DFT results

When AlInSe2 in Cm is calculated with PBEsol, the unit cell volume is 180.5 Å³ and the number of formula units Z is 2.
When Na2CdSnCl6 in R3 is calculated with PBEsol, the unit cell volume (hexagonal axes) is 776.8 Å³ and the number of atoms in the cell is 30.
We ran optB88-vdW on ZrSe in P4/nmm and found that its unit cell volume (Z = 2) is 85.50 Å³.
We ran MACE-MPA-0 (machine-learned potential) on La2RuSe in P4/mmm and found that its unit cell volume is 108.7 Å³ and its number of atoms in the cell is 4.
We ran r2SCAN on ordered Ba2Sn0.5Si0.5Se4 in Pm and found that its unit cell volume (14 atoms) is 451.9 Å³.
When NiGa2Se4 in P-3m1 is calculated with r2SCAN, the unit cell volume (7 atoms) is 163.0 Å³ and the volume per atom is 23.28 Å³.
When Fe5CoPd4 in Cmmm is calculated with PBEsol, the unit cell volume (Z = 2) is 255.2 Å³.
When bismuth-IV in Cmce is calculated with PBEsol, the unit cell volume (16 atoms) is 491.6 Å³.
We ran r2SCAN on Mg7Nb18O36 in Pm and found that its unit cell volume is 707.0 Å³ and its number of atoms in the cell is 61.
We ran r2SCAN on CoNi5Zn6 in Cmmm and found that its unit cell volume (Z = 2) is 278.6 Å³ and its volume per atom is 11.61 Å³.
When HfTiRh2 in Cmcm is calculated with r2SCAN, the unit cell volume is 257.3 Å³ and the number of formula units Z is 4.
When cubic lead scandium tantalate is calculated with PBE, the unit cell volume is 552.1 Å³, the number of formula units Z is 4 and the volume per atom is 13.80 Å³.
We ran r2SCAN+rVV10 on Bi4Si3S12 in I-43d and found that its unit cell volume is 1863 Å³ and its number of atoms in the cell is 76.
We ran r2SCAN on Pr4O5 in I4/m and found that its unit cell volume (18 atoms) is 318.1 Å³.
When lithium indium oxide in I41/amd is calculated with PBEsol+D3(BJ), the unit cell volume is 171.3 Å³ and the number of atoms in the cell is 16.
We ran r2SCAN on Fe4AlGeO8 in P213 and found that its unit cell volume is 566.2 Å³ and its number of atoms in the cell is 56.